Calculated properties

With r2SCAN+rVV10, we obtain for SrCa₂Cl₆ (space group P-31m, trigonal) an abs(C_Q) for Ca of 0.453 MHz, a highest-frequency Ca NQR line of 0.097 MHz, a V_zz at the Cl nucleus of -4.00 ×10²¹ V/m², an asymmetry parameter of the electric field gradient at Cl of 0.59, an abs(C_Q) for Cl of 7.90 MHz and a highest-frequency Cl NQR line of 4.17 MHz.
With r2SCAN, we obtain for Ca₂InGa (space group P4/mmm, tetragonal) an abs(C_Q) for In of 8.84 MHz, a highest-frequency In NQR line of 1.47 MHz, a V_zz at the Ga nucleus of -0.29 ×10²¹ V/m², an asymmetry parameter of the electric field gradient at Ga of 0.00, an abs(C_Q) for Ga of 1.18 MHz and a highest-frequency Ga NQR line of 0.590 MHz.
With r2SCAN, we obtain for BaMgPt₂Zn (space group I-4m2, tetragonal) an abs(C_Q) for Mg of 3.03 MHz, a highest-frequency Mg NQR line of 0.910 MHz, a V_zz at the Zn nucleus of 1.91 ×10²¹ V/m², an asymmetry parameter of the electric field gradient at Zn of 0.00, an abs(C_Q) for Zn of 5.64 MHz and a highest-frequency Zn NQR line of 1.69 MHz.
With r2SCAN, we obtain for Hf3Zr2Al (space group Cmmm) an abs(C_Q) for Al of 2.41 MHz and a highest-frequency Al NQR line of 0.706 MHz.
With r2SCAN+rVV10, we obtain for CuGeSe₃ (space group P2₁/m, monoclinic) an abs(C_Q) for Ge of 7.87 MHz and a highest-frequency Ge NQR line of 1.27 MHz.
With r2SCAN, we obtain for Sr₂LaCu₄O₈ (space group Cmmm, orthorhombic) an abs(C_Q) for La of 77.5 MHz and a highest-frequency La NQR line of 16.6 MHz.
Calculations on Ca₂BiVO₆ (space group Cmc2₁, orthorhombic) with r2SCAN yield an abs(C_Q) for Bi of 316 MHz, a highest-frequency Bi NQR line of 52.4 MHz, a V_zz at the V nucleus of -3.40 ×10²¹ V/m², an asymmetry parameter of the electric field gradient at V of 0.48, an abs(C_Q) for V of 4.28 MHz and a highest-frequency V NQR line of 0.895 MHz.
With r2SCAN, we obtain for CeCr2IO8 (space group Cmmm) an abs(C_Q) for I of 162 MHz and a highest-frequency I NQR line of 47.6 MHz.